Calculated properties

Formula  Space group  Case  Method  Remark  Result
triclinic NiBiLaBaO6  #1  300 K  r2SCAN+U  -  wavenumber below which modes carry 50% of the heat in a polycrystal with 100 nm grains 59 cm-1; wavenumber below which modes carry 90% of the heat in a polycrystal with 100 nm grains 202 cm-1
tetragonal NiGd2O4  #139  -  r2SCAN+U  -  highest magnetic moment on any atom 6.83 Bohr magnetons; magnetic polarization J 0.00 T; energy of the lowest non-ferromagnetic order relative to the ferromagnetic state -58 meV per magnetic atom
monoclinic Al2Sr3P4  #15  CB electrons  r2SCAN with spin–orbit coupling  -  Seebeck coefficient (1e+18 cm⁻³ doping, 600 K) -590 uV/K; Seebeck coefficient (1e+19 cm⁻³ doping, 600 K) -394 uV/K; Seebeck coefficient (1e+20 cm⁻³ doping, 600 K) -218 uV/K; Seebeck coefficient (1e+21 cm⁻³ doping, 600 K) -102 uV/K
tetragonal RhCo4  #87  -  r²SCAN  metallic, and in good metals electrons carry most of the heat  B/G 2.19; longitudinal elastic wave velocity (v_l) 5.98 km s⁻¹; v_t 3.18 km s⁻¹; mean sound velocity v_m 3.56 km s⁻¹; Debye temperature T_D 466 K; κ_min 1.3 W/m·K